First-principles data

At the r²SCAN+D3(BJ) level, C8H10N2O6 (P1) shows a conventional cell volume (26 atoms) of 233.0 Å³.
According to DFT-r2SCAN, BaAl3Si (P4/nmm, tetragonal) has a conventional cell volume of 225.1 Å³, a number of atoms in the cell of 10 and a volume per atom of 22.51 Å³.